potassium metaplumbate (K2PbO3) in #193 | DFT-r2SCAN | compression modulus: 69 GPa
Cu2Au2Ga in C2/c | DFT-r2SCAN | compression modulus: 142 GPa
FeTiTe in F-43m | DFT-r2SCAN | compression modulus: 157 GPa
Cs2PbCl4Br2 in #139 | DFT-PBEsol | compression modulus: 11 GPa
BiSc4Te3 in #65 | r2SCAN+rVV10 | compression modulus: 68 GPa
Ta4W3Ir in Pmmm | DFT-r2SCAN | compression modulus: 268 GPa
Sc2MoAl3 in #166 | DFT-r2SCAN | compression modulus: 113 GPa
powellite (calcium molybdenum oxide) | DFT-r2SCAN | compression modulus: 85 GPa; vs measured: bulk modulus = 83 GPa
RaSrTa4N8 in #162 | DFT-r2SCAN | compression modulus: 88 GPa
DyNi2Si2 in #139 | DFT-r2SCAN | compression modulus: 148 GPa
SrAg2GaSn in #44 | DFT-PBEsol | compression modulus: 62 GPa
PtAg4Sn in #12 | DFT-HSE06 | compression modulus: 107 GPa